Simulation summary

formula	symmetry	method	volume [Å³ per atom]
Gd2Pd2In	P4/mbm	DFT-r2SCAN	22.4